First-principles data

## rhombohedral Co3FeDy2 (space group R-3m, No. 166)
r²SCAN+DMFT at 600 K with a fixed double counting results
remark: 4f levels left out
light transmittance τ<sub>v</sub> (metal film, thickness 10 nm, DMFT): 20 %
PM-phase bandgap E<sub>g</sub> in the DMFT calculation of optical spectra: 0.0 eV
ratio of DMFT to DFT optical spectral weight up to 0.5 eV: 107 %
α(5000 nm) from DMFT: 28.1 per μm
R(5000 nm) from DMFT: 84 %
solar-weighted absorptance of a smooth, flat surface from dynamical mean-field theory: 36.7 %